Simulation summary

Hf3WC4 (space group R-3m), dilute Cu solute
functional: r²SCAN
enthalpy of dissolution per Cu atom: 3.05 eV
solution energy of Cu referenced to its chemical potential at saturation: 3.05 eV
Cu-induced volume change per dopant atom: 10.5 Å³
ΔH_sol(saturation) − ΔH_sol(elemental reference): 0.00 eV